| Compound | Symmetry | Method | Unit cell volume [Å³] | Number of formula units Z | Volume per atom [Å³] |
|---|---|---|---|---|---|
| Sn2Au5 | P4/mmm, #123 | GGA-PBEsol | 139.3 | 1 | 19.89 |